Simulation summary

When BeZnMg₂Te₄ in Cm, no. 8 is calculated with r2SCAN+rVV10, the ρ_calc is 4.51 g cm⁻³ and the cohesive energy of the solid is 3.10 eV per atom. We ran r²SCAN on Sr3Ca(O2)4 in P4/mmm and found that its ρ_calc is 4.43 g cm⁻³, its E_compound − E_competing phases is 42 meV per atom and its cohesive energy of the solid is 4.56 eV per atom.